Within vdW-DF2, cubic barium aluminum niobate (Fm-3m, No. 225) is found to have a volume of the conventional unit cell (Z = 4) of 542.5 Å³ and a volume per atom of 13.56 Å³.
Within r²SCAN, monoclinic Au2HfSe3 (C2/m, No. 12) is found to have a unit cell volume of 575.8 Å³ and a number of formula units Z of 4.
tetragonal AgCd2GaS4 (I-42m, No. 121) was studied in r²SCAN, where its volume of the conventional unit cell (Z = 2) equals 374.9 Å³.
Within r²SCAN+rVV10, triclinic C9H13ClN2O5 (P-1, No. 2) is found to have a unit cell volume of 542.4 Å³, a number of atoms in the cell of 60 and a volume per atom of 9.040 Å³.
hexagonal TiPtGa (P63/mmc, No. 194) was studied in r²SCAN, where its unit cell volume equals 91.38 Å³ and its number of atoms in the cell equals 6.
Within vdW-DF2, monoclinic lead metaniobate (C2/m, No. 12) is found to have a unit-cell volume (Z = 2) of 286.3 Å³.
tetragonal HfTi2Fe (P4/mmm, No. 123) was studied in LDA, where its cell volume V equals 59.96 Å³ and its number of atoms in the cell equals 4.
B2 cesium chloride was studied in PBEsol, where its cell volume V (Z = 1) equals 67.46 Å³.